Computed values

Li2GaO2F (space group P-3m1); r²SCAN; mean lattice thermal conductivity at 300 K 9.569 W/(m K); lattice thermal conductivity across the c axis at 300 K 12.46 W/(m K); lattice thermal conductivity along the c axis at 300 K 3.783 W/(m K); mean lattice thermal conductivity at 300 K with a single isotope of each element 9.668 W/(m K)
Cd1 Mg1 S2 Te2 Zn2 (space group Cm, #8); r²SCAN (remark: doubtful); hole mass (harmonic mean over directions) 0.336 m_e
Ag1 Ga1 Mg2 S4 (space group I-42m, #121), Al_Mg; HSE (remark: further charges may be stable); transition level above valence band (+1/0) 3.20 eV; transition level below conduction band (+1/0) 0.06 eV
Bi1 Cl6 Mn1 Rb1 (space group P312, #149); HSE06+BSE; binding energy of the lowest direct exciton 1.298 eV; energy of the lowest bright exciton 3.312 eV; refractive index at 589 nm with excitons 1.897
In3 Se1 (space group Imm2, #44); r²SCAN+rVV10; interband ε2 (3 eV) 16; interband ε2 (5 eV) 4.6
YCr2MoO6 (space group R3); r²SCAN+U; elastic constant (C11) 319 GPa; elastic constant (C12) 168 GPa; elastic constant (C13) 132 GPa; elastic constant (C33) 214 GPa; elastic constant (C44) 101 GPa; elastic constant (C14) -8.3 GPa
Rh6In2N (space group Fm-3m); r²SCAN; unscreened plasma energy of free electrons 4.03 eV; lowest plasmon 21.01 eV; plasmonic quality −ε1/ε2 at 633 nm 0.32; sunlight absorbed by an opaque piece 39 %; daylight through a 10 nm film 24 %; mean interband ε2 from 800 to 2500 nm 45
Ag3 Au4 Pd2 (space group C2/m, #12); r²SCAN; volume 16.8 Å³ per atom